DFT results

compound  symmetry  theory  result
GdLi3At6  C2  HSE06  computed min. direct gap 3.39 eV; computed band gap including spin-orbit coupling 2.33 eV
Bi4Te3Se3  R3m  HSE06  computed min. direct gap 0.63 eV; computed band gap including spin-orbit coupling 0.16 eV; computed direct gap Eg,dir with spin-orbit coupling included 0.16 eV